Computed values

Crystal, Symmetry, System, Method, Remark, Substitution energy [eV]
ScInGaN3, "C2/m, #12", "Sn atom occupying a Ga lattice site (site 1 of 2), substituted fraction x = 1/4", DFT (PBEsol), -, 1.62
rocksalt HfC, "Fm-3m, #225", "Gd atom occupying a Hf lattice site, substituted fraction x = 1/16", r2SCAN meta-GGA, -, 2.65
HfZr3WC5, "R3m, #160", "Ta atom occupying a Hf lattice site, substituted fraction x = 1/4", optPBE-vdW, doubtful: it includes the strain energy of another functional's geometry, 0.68
ZrNiGa, "P-62m, #189", "Y atom occupying a Zr lattice site, substituted fraction x = 1/9", r²SCAN+SOC, doubtful: it includes the strain energy of another functional's geometry, 0.20
CaHf3Pd12, "P4/mmm, #123", "Zr atom occupying a Hf lattice site (site 1 of 2), substituted fraction x = 1/6", DFT (PBEsol), -, 0.16
Ga4AlN5, Imm2, "O substituting for N (next to 4 Ga), 1 in 25", PBEsol+D3, doubtful: it includes the strain energy of another functional's geometry, -0.40
TaNbMoP3, "P3m1, #156", "Hf atom occupying a Ta lattice site, substituted fraction x = 1/4", SCAN, doubtful: it includes the strain energy of another functional's geometry, -0.58
perovskite Ti3AlC, -, "Ga atom occupying a Ti lattice site, substituted fraction x = 1/24", r²SCAN+SOC, -, 2.02
15R-ZnS, "R3m, #160", "Au atom occupying a Zn lattice site (site 4 of 5), substituted fraction x = 1/15", PET-OMAD-S (machine-learned potential), -, 2.53
CaPt4Al6, "P-6m2, #187", "In atom occupying an Al lattice site (5-fold site), substituted fraction x = 1/18", TM, doubtful: it includes the strain energy of another functional's geometry, 0.95
ordered Ta0.375Nb0.625P, "P1, #1", "Si atom occupying a P lattice site (site 1 of 5), substituted fraction x = 1/16", DFT (PBEsol), -, 1.64
AlB2, "P6/mmm, #191", "Cu atom occupying an Al lattice site, substituted fraction x = 1/8", MS-B86bl, -, 0.54
Pb4Sn3S4Se3, "Cm, #8", "As atom occupying a S lattice site (site 3 of 4), substituted fraction x = 1/12", DFT (PBEsol), doubtful, 1.49
Pd20Te7, "R-3, #148", "Cl atom occupying a Te lattice site (12-fold site), substituted fraction x = 1/14", r²SCAN+rVV10, -, 1.40
BiTe2Br4, "P-1, #2", "Se atom occupying a Te lattice site (site 2 of 2), substituted fraction x = 1/8", DFT-LDA, doubtful: it includes the strain energy of another functional's geometry, -0.14
D022 NbAl3, -, "Sn atom occupying an Al lattice site (site 2 of 2), substituted fraction x = 1/27", DFT-LDA, doubtful: it includes the strain energy of another functional's geometry, 0.95
SrLa3Al8, "P3m1, #156", "Si atom occupying an Al lattice site (site 1 of 4), substituted fraction x = 1/24", DFT (PBEsol), -, -0.16
LaBiO4, "P21/c, #14", "F atom occupying an O lattice site (site 4 of 4), substituted fraction x = 1/16", DFT (PBEsol), -, -1.54
Hf2Zr7, "P-62m, #189", "Ta atom occupying a Zr lattice site (11-fold site), substituted fraction x = 1/21", SevenNet-0 (machine-learned potential), -, 0.30
HfW4O12, I4/mmm, "Mo substituting for W, 1 in 16", r²SCAN+SOC, doubtful: it includes the strain energy of another functional's geometry, 0.18
Ba2YPd3Sb4, "C222, #21", "Ag atom occupying a Pd lattice site (4-fold site), substituted fraction x = 1/9", DFT (PBEsol), -, 0.31
Zn3Al2Zr3N8, Cm, "S substituting for N (site 5 of 6), 1 in 16", PET-OMat-S (machine-learned potential), -, -0.93
BaZnGa, "P63/mmc, #194", "Ca atom occupying a Ba lattice site, substituted fraction x = 1/8", vdW-DF2, doubtful: it includes the strain energy of another functional's geometry, 0.24
In3Al5P8, R3m, "Ni substituting for Al (site 4 of 5), 1 in 20", DFT (PBEsol), doubtful, 2.29
Ti5Ir3, "P4/mmm, #123", "Mg atom occupying a Ti lattice site (site 3 of 3), substituted fraction x = 1/20", DFT (PBEsol), -, 1.41
Y2Rh3Cu, "R-3m, #166", "Ni atom occupying a Cu lattice site, substituted fraction x = 1/4", HSE06 hybrid DFT, -, -0.11
MnGaGe, "P4/nmm, #129", "Zr atom occupying a Mn lattice site, substituted fraction x = 1/8", DFT (PBEsol), -, 0.06
Sr3Zr2RuO9, "P4/mmm, #123", "Ca atom occupying a Sr lattice site (site 1 of 2), substituted fraction x = 1/6", r²SCAN+D3(BJ)-ATM, -, 0.71
TeI4, P-1, "S substituting for I (1-fold site), 1 in 24", DFT-LDA, doubtful: it includes the strain energy of another functional's geometry, 1.72
TiW2Mn, "F-43m, #216", "Fe atom occupying a Mn lattice site, substituted fraction x = 1/8", HSE06 hybrid DFT, doubtful: it includes the strain energy of another functional's geometry, -0.57
BaMnGa3, "P4/mmm, #123", "Zn atom occupying a Ga lattice site, substituted fraction x = 1/18", r2SCAN meta-GGA, doubtful, 0.79
delta-Al3Ni2, P-3m1, "Mn substituting for Al (6-fold site), 1 in 18", TM, doubtful: it includes the strain energy of another functional's geometry, 1.52